Formula & Symmetry & Functional & Remark & Result \\
\hline
ThCr2Si2-type BaRu2As2 & I4/mmm & DFT (PBE) & - & magnetic moment per formula unit 0.00 μB \\
BaNi2Sn2 & Cmcm, #63 & r2SCAN meta-GGA & - & magnetic moment 0.00 μB/formula unit \\
Ba7Ga6C36 & P-62m, #189 & r2SCAN meta-GGA & - & magnetic moment per formula unit 0.00 μB \\
BiCu3Te3 & R-3, #148 & r²SCAN+rVV10 & - & total magnetic moment per formula unit 0.00 μB \\
Y6CoRh & Pmn21, #31 & r2SCAN meta-GGA & - & total spin moment per formula unit 0.54 μB \\
LiNbSiO5 & Cmme & DFT (PBEsol) & - & total magnetic moment 0.00 μB per formula unit \\
MnFe7N2 & I4/mmm, #139 & MS-B86bl & another spin order may be lower & net moment 21.62 μB/formula unit \\
LiTi2Al3 & P4/mmm, #123 & r2SCAN meta-GGA & - & net moment per formula unit 0.00 μB \\